DFT results

- Sr2ScRuO6 (C2/m): r²SCAN+rVV10 net moment per formula unit 0.00 μB
- Ni4 Sc1 (C2/m): DFT (r2SCAN) net moment per formula unit 1.14 μB